According to DFT (r2SCAN), Y2Fe17N3 (No. 194) has a formation enthalpy of -0.27 eV per atom.
At the r2SCAN+rVV10 level, Cu2ZnSI2 (No. 36) shows a V/N of 24.2 Å^3/atom.
According to r2SCAN+rVV10 shifted to the HSE06 gap, Cr2S3 (No. 166) has a n(E ⊥ c) at 589 nm of 3.61 and a refractive index at 589 nm for light polarized along c of 3.26.
At the DFT (r2SCAN) level, HfTe3 (No. 11) shows an electron–phonon mass-enhancement parameter λ of 0.77, a percentage of the electron-phonon coupling constant λ from the three lowest branches of 19 %, a critical temperature for superconductivity of 3.4 K, a superconducting critical temperature Tc (anisotropic calculation) of 6.3 K, a McMillan superconducting critical temperature of 3.7 K and a superconducting transition temperature from the Allen–Dynes formula of 3.9 K.
At the DFT (r2SCAN) level, the Co 2p core level of hcp Co (reference: CoTe2, in space group 164) shows a Fermi-referenced EB of 778.37 eV, a shift in binding energy of 0.31 eV, an initial-state shift of 0.81 eV and a relaxation contribution to the binding energy shift of -0.51 eV.
According to r2SCAN+U+rVV10, Ni(NO3)2·4H2O (No. 2) has an elastic modulus c44 of 14.7 GPa, an elastic modulus c55 of 17.5 GPa, an elastic modulus c66 of 16.4 GPa, an elastic modulus c14 of -0.3 GPa, an elastic modulus c15 of -2.4 GPa and an elastic modulus c16 of 2.1 GPa.
At the hybrid DFT (HSE06) level, Rb2VBrCl6 (C2) shows a calculated smallest valence-to-conduction band separation at the same k-point of 2.48 eV.
At the DFT (r2SCAN) level, Ta5Nb4Au2 (No. 2) shows an electronic density of states at the Fermi level N(EF) of 0.88 per eV per atom.
According to DFT (r2SCAN), Sr2ScGaS5 (No. 36) (at 600 K) has a cubic-to-harmonic force ratio in percent at classical thermal displacements of 28, a percentage share of four-phonon interactions in the scattering of heat-conducting phonons of 15 and a percentage contribution of tunneling to thermal conductivity of 19.
At the r2SCAN+U level, AgNi3Fe2O4(BO3)2 (No. 10) (remark: the magnetic order is undecided) shows a largest atomic magnetic moment of 4.01 Bohr magnetons, a magnetisation μ0M of 0.33 T and a magnetic energy difference ΔE = E_other − EFM (lowest-energy other order) of -42 meV per magnetic atom.
According to r2SCAN+rVV10, Au(AsF6)2 (No. 2) has a magnitude of ms(Au) with SOC of 0.59 Bohr magnetons.
At the r2SCAN+rVV10 level, beryllium oxide (10-10) [P6_3mc]/ruthenium aluminide (100) [Pm-3m] (remark: an idealized interface; this method failed its lab check) shows an inverse interface capacitance with both electronic and lattice screening of -1.2 m²/F and a ΔEOT in the static (relaxed-ion) limit of -0.4 Å.
At the hybrid DFT (HSE06) level, Al_Zn in Hg2ZnTe3 (No. 9) (remark: further charges may be stable) shows a trap level Et − Ev (1+/0) of 0.66 eV and a trap depth Ec − Et (1+/0) of 0.00 eV.
At the hybrid DFT (HSE06) level, Ba7Fe(BO3)6 (No. 148) shows a calculated Eg (one spin channel) of 3.68 eV.
At the DFT (r2SCAN) level, Ag3GeS4 (No. 121) shows an elastic shear modulus of 14 GPa and a tensile modulus of 38 GPa.
At the r2SCAN+rVV10 with HSE06 band edges level, the 2D heterostructure PbFI/MoSTe (remark: this method failed a lab check: barrier for holes) shows a valence-band edge of the bottom layer above that of the top layer of 2.183 eV.
According to DFT (r2SCAN), the (110) facet of Nb2WB2 (No. 127) has a specific surface energy of 3.63 J m⁻².
At the r2SCAN+U level, SrMnSbO6 (No. 149) shows a calculated band gap of 0.00 eV.
According to DFT (r2SCAN), Ca2Pd5Au5 (No. 47) has a reflectance at a wavelength of 450 nm of 55 %, a reflectance at a wavelength of 550 nm of 59 %, a reflectance at a wavelength of 633 nm of 60 % and a reflectance at a wavelength of 650 nm of 60 %.
According to r2SCAN+rVV10, Rb3BS3 (No. 14) has an elastic modulus c46 of 3.8 GPa.
At the DFT (r2SCAN) level, Ti2CO (No. 141) shows a Vzz(O) of 0.49 ×10²¹ V/m², an EFG asymmetry (O) of 0.00, an unsigned quadrupole coupling constant (QCC) of O of 0.301 MHz and a highest nuclear quadrupole resonance frequency of oxygen of 0.090 MHz.
According to DFT (r2SCAN), K2Ca3Si3O10 (P-1) has a splitting of the top two valence bands of 0.13 eV.
According to mBEEF, the (100) surface of FrTl2Cl3 (I4/mmm) (4.7 Å film) has a surface ionisation energy of 5.89 eV.
At the BLYP level, GdSi (Pnma) shows a m_spin(Gd) of 7.01 Bohr magnetons.